Simulation summary

Q: What does r2SCAN meta-GGA give for a Ga_Al center in Al1 Cu2 Se4 Zn1 (space group I-42m) (1/4 substitution)?
A: The unit cell dimension a is 5.516 Å, the c-axis length is 11.36 Å, the avg. dopant–NN distance (4 neighbors) is 2.424 Å and the lattice volume change on a per-atom basis is 0.069 %.